When TaRu5 [P4/mmm] is calculated with HSE06, the unit cell volume (Z = 1) is 84.34 Å³.